DFT results

Ce$_2$SnAt$_2$ in #166 / r²SCAN+rVV10 shifted to the HSE06 gap / threshold energy for direct absorption of 10 per micrometer 0.68 eV / direct absorption coefficient at 589 nm 21 per μm
K$_6$SnI$_8$ in #225 / r²SCAN+rVV10 shifted to the HSE06 gap / threshold energy for direct absorption of 10 per micrometer 3.83 eV / direct absorption coefficient at 589 nm 0.00 per μm / ideal PCE at 0.5 μm absorber thickness (direct transitions only) 0.3 %
K6SrBr8 in Fm-3m / r²SCAN+rVV10 shifted to the HSE06 gap / threshold energy for direct absorption of 10 per micrometer 6.50 eV / direct absorption coefficient at 589 nm 0.00 per μm / ideal PCE at 0.5 μm absorber thickness (direct transitions only) 0.0 %